La2Li2Si3 (No. 63) by r²SCAN -> energy above hull (E_hull) 0.0 meV/atom, atomization energy per atom 4.26 eV/atom, DOS at E_F 0.14 per eV per atom, bare Sommerfeld coefficient 2.24 mJ/(mol K²), D_calc 4.23 g/cc